First-principles data

## TiTa2VC3 in R3m
DFT-PBEsol results
unit-cell volume (hexagonal axes, 21 atoms): 237.9 Å³

## Ho4Ba3O9 in R32
DFT-r2SCAN results
unit cell volume (hexagonal axes): 805.0 Å³
number of atoms in the cell: 48

## CoLa4Sb2 in I4/mmm
r2SCAN+rVV10 results
cell volume V (14 atoms): 430.1 Å³

## W2MoC in Cmcm
SG4 results
unit-cell volume: 204.6 Å³
number of formula units Z: 4
volume per atom: 12.79 Å³

## Ni2W3 in P4/mmm
vdW-DF-cx results
volume of the unit cell (Z = 2): 136.8 Å³
volume per atom: 13.68 Å³

## BaWO4 (barium tungstate) in P2_1/m
DFT-r2SCAN results
cell volume V (12 atoms): 179.4 Å³

## Ru3Mo3Ni2 in P4mm
DFT-r2SCAN results
unit cell volume: 108.6 Å³
number of atoms in the cell: 8

## Cs2PtTe3 in Cmcm
r2SCAN+rVV10 results
unit-cell volume (Z = 4): 977.0 Å³